DFT results

DFT-r2SCAN gives BaMo2O4(PO4)2 (P21/c) a unit cell volume of 459.0 Å³, a number of atoms in the cell of 34 and a volume per atom of 13.50 Å³.